Formula, Space group, Method, Result
LaPd2AlSn, P4/nmm, DFT (r2SCAN), nearest neighbours (Pd–Al) 2.47 Å; nearest neighbours (Pd–Sn) 2.74 Å; nearest neighbours (La–Pd) 3.34 Å
MnSn₂F₆, P3̄m1, r2SCAN+U+rVV10, nearest neighbours (Sn–F) 2.11 Å; nearest neighbours (Mn–F) 2.13 Å